First-principles data

1. NbNiB in C2/m, no. 12: r2SCAN imaginary part of the dielectric constant due to interband transitions at 3 eV 19, imaginary part of the dielectric constant due to interband transitions at 5 eV 12
2. C₃NH₅Cl, nanosheet: HSE06 (remark: doubtful: two programs disagree under PBEsol) hole effective mass (harmonic mean over directions) 2.722 m_e
3. Eu₂RuH₆ in Fm3̄m, no. 225: r2SCAN energy above the convex hull 0.0 meV/atom, energy of cohesion 3.42 eV atom⁻¹, ρ 6.55 g/cc
4. CuSnZn₂O₄ in Imm2, no. 44, 4 GPa: PBEsol+DMFT largest long-lived d-shell local moment in the paramagnetic state 0.856 μ_B, maximum equal-time d-shell moment 0.951 μ_B
5. (110) Sr₂PdO₃ surface in Immm, no. 71, outermost layer O, subsurface Sr₂PdO₂, from the bulk band edges: r2SCAN conduction band minimum below the vacuum level 4.48 eV
6. Cd5TeSe4 in P3m1: r²SCAN+rVV10 largest eigenvalue of κ_lat (r2SCAN, phonon BTE, T = 300 K) 3.32 W/(m·K)
7. Hg₂Zn₃Se₃STe in Pm, no. 6: revPBE0 (remark: doubtful: it includes the strain energy of another functional's geometry) excess enthalpy over a mechanical mixture of R3m Hg₂Zn₃Se₄Te and R3m Hg₂Zn₃S₄Te 2.605 meV/atom
8. Ni2N in P4/mmm, (110) surface: RPBE RPBE-calculated hydrogen adsorption energy ΔE_H* -0.25 eV, RPBE-calculated sulfur adsorption energy ΔE_S* -0.597 eV, difference in energy of adsorption (H minus S) at the GGA-RPBE level 0.35 eV